According to vdW-DF-cx, NdCsTe2 [P6_3/mmc] has a density of 5.44 g/cm³ and an E_hull (compound itself excluded from the hull) of 29 meV/atom.

At the r2SCAN level, Ti2Cr2GaS8 [Imm2] shows a shortest Ga–S bond length of 2.29 Å, a shortest Ti–S bond length of 2.31 Å and a shortest Cr–S bond length of 2.38 Å.

At the r2SCAN level, Cr4SnS8 [F-43m] shows a largest site-resolved magnetic moment of 2.67 Bohr magnetons, a magnetic polarization J of 0.00 T and a ferromagnetic stabilization energy relative to the lowest competing magnetic order of -5 meV per magnetic atom.

At the LDA level, RbKPtH2 [R3m] shows a static dielectric constant of 5.7.

According to r2SCAN, In2Nb3Hf [P1] (remark: doubtful: the cell and its end members may not have kept one structure) has an energy relative to the composition-weighted average of Nb2In and Hf2In in their Cmcm forms of 23.18 meV/atom.

According to HSE06, C on Si's site next to Si on C's site in 4H-SiC [P63mc] (remark: shallow levels aren't counted) has a highest stable charge state of 1 e and a most negative stable charge state of 0 e.

At the r2SCAN level, AgLaO2 [P6_3/mmc] (absolute temperature 600 K) shows a median mean free path of heat carriers of 37 nm, a median vg of heat-carrying phonons of 2.5 km s⁻¹ and a median lifetime of the phonons responsible for heat conduction of 14 ps.

According to r²SCAN+U, the random-alloy phase of Ca0.5La0.5VO3 [Pnma] has a mean atomic volume of 11.5 Å³/atom.

At the r²SCAN with HSE06's shift level, Ta–Ti–O glass (23.5 at.% Ta, 5.9 at.% Ti and 70.6 at.% O) (remark: a learned potential made the glass) shows a calculated optical band gap (Tauc) of 4.496 eV and a real part of the refractive index at 633 nm of 2.121.

At the r2SCAN level, Sb4Si3O12(001) [C2] shows a surface energy of 0.29 J m-2.

At the r²SCAN+rVV10 level, YGeTe4(041) [Cmc2_1] shows a surface energy of 0.23 J m-2.

At the r2SCAN level, full-Heusler BiAuSr2(110) (d_slab = 11.1 Å) shows a surface IP of 3.25 eV.

At the r2SCAN level, PdCo2Rb2S4 [C2/m] shows an E_above_hull of 35 meV/atom, a cohesive energy Ec of 3.80 eV/atom and a density of 4.14 g/cm³.

According to PET-OMat-S (machine-learned potential), Al4CoMnO8 [F-43m] (remark: not the ground state) has a B0 of 184 GPa.

At the HSE06 level, YBO3 [Cmcm] shows a calculated E_gap of 7.10 eV.

At the r2SCAN level, V2MgO6 [C2/m] (absolute temperature 300 K) shows an ω at 50% κph accumulation (100 nm grains) of 131 cm⁻¹ and an ω at 90% κph accumulation (100 nm grains) of 644 cm⁻¹.